DFT results

chalcopyrite AlInAs2 (space group I-42d, tetragonal), As 3d5/2 core level
functional: hybrid DFT (HSE06)
binding energy below the valence band edge: 39.62 eV

monoclinic Cu2RbF7 (space group C2/c, monoclinic)
functional: DFT (r2SCAN)
Rb 4p electron count per atom (filled states): 6.0
Rb 4p-band center vs. VBM (occupied states): -6.88 eV
Cu 3d electron count per atom (filled states): 8.8
Cu 3d-band center vs. VBM (occupied states): -2.53 eV
F 2p electron count per atom (filled states): 5.6
F 2p-band center vs. VBM (occupied states): -2.61 eV